DFT results

Formula; Space group; Case; Theory; Calculated energy band gap [eV]
As2Sb2S3Se3; R3m; -; DD-RSH-CAM; 0.6
monoclinic Rb2HfBr4Cl2; #12; -; HSE; 4.3
rhombohedral tungsten molybdenum nitride (WMo2N6); #155; -; HSE; 1.3
CuCrF6; P-1; -; r2SCAN+U; 1.0
orthorhombic ordered Ga0.5Al0.5As0.75Sb0.25; #35; -; HISS; 1.5
rhombohedral europium copper fluoride (EuCuF6); #148; -; HSE; 3.9
triclinic Au2SbAsS4; #1; biaxially strained by -2% in the (010) plane; LAK; 1.3
monoclinic iridium gallium aluminum boride (Ir4Ga4AlB); #12; -; GGA-PBEsol; 0.0